Simulation summary

| formula | symmetry | case | method | result | measured |
|---|---|---|---|---|---|
| Pt3Ni2Au | No. 123 | 2.5 GPa | HISS | N(E) within ~0.2 eV of EF 0.304 states/eV per atom; spin polarization ratio near the Fermi energy -22.26 %; largest local magnetic moment (spin contribution) 1.435 μ_B | - |
| Rh2CrSn | No. 123 | - | r2SCAN | shortest Rh–Cr bond length 2.73 Å; shortest Rh–Sn bond length 2.73 Å | - |
| NaAg3F4 | No. 59 | - | r2SCAN | average Bader charge of Na 0.90 e; average Bader charge of Ag 0.73 e; average Bader charge of F -0.77 e | - |
| BiSe2 | C2/m | sheet, 2 layers | SevenNet-0+D3(BJ) (machine-learned potential) | energy of cleavage 0.7 J/m² | - |
| cobalt orthogermanate (Co2GeO4) | No. 227 | - | r²SCAN+U | largest magnetic moment from the spin density integrated over an atomic sphere 2.61 μ_B | ordered moment = 3.2 μB (cubic, for Co, 4.2 K) |
| CuAg4Ga2 | No. 65 | - | r2SCAN | number of 4p electrons per gallium atom in filled states 2.6; EF-referenced center of mass of the occupied Ga 4p partial DOS -3.45 eV | - |
| La4BiPS2 | P2/m | - | r²SCAN+rVV10 | N_5d(EF) of La in states/(eV·La atom) 0.60; N_4f(EF) of La in states/(eV·La atom) 0.11; N_6s(EF) of Bi in states/(eV·Bi atom) 0.001; N_6p(EF) of Bi in states/(eV·Bi atom) 0.13; N_3p(EF) of P in states/(eV·P atom) 0.075; N_3p(EF) of S in states/(eV·S atom) 0.050 | - |
| HfNbN | No. 31 | - | r2SCAN | resistivity ρ at 300 K 35 uOhm cm | - |
| Ba3Y2Cu2PtO10 | C2/m | - | r2SCAN | B0 117 GPa | - |
| Ca3Ni2O6 | No. 139 | - | r²SCAN+U | plasma frequency 1.49 eV; root-mean-square Fermi velocity 2.39 ×10⁵ m/s; ρλ 59.7 ×10⁻¹⁶ Ω m²; lowest free-carrier plasma energy 0.07 eV; maximum Drude plasma frequency 1.83 eV; best-axis ρλ 39.8 ×10⁻¹⁶ Ω m² | - |
| film of tetragonal CuAl2(101) on hexagonal Si3N4(10-10) | - | - | r²SCAN+rVV10 | shortest interatomic distance across the interface 1.86 Å; interfacial dipole energy -0.78 eV | - |
| MnFe3PtNi | No. 25 | 5 GPa | HSE06 | net spin moment 2.3 μB/atom | - |